First-principles data

Task: estimate the N12 result for rhombohedral CsSe<sub>2</sub>Y (space group R3m, rhombohedral).
Answer: volume of the conventional unit cell (hexagonal axes, 12 atoms) 380.2 Å³

Task: estimate the r2SCAN+rVV10 result for tetragonal Cl<sub>16</sub>Hg<sub>3</sub>Tl<sub>10</sub> (space group I4/m, tetragonal).
Answer: volume of the conventional unit cell 1635 Å³ and number of atoms in the cell 58